Simulation summary

Compound & Space group & Functional & Remark & Highest optical phonon frequency at Γ [cm⁻¹] \\
\hline
CuSc2Mg & P4/mmm & hybrid DFT (HSE06) & without LO-TO splitting & 253 \\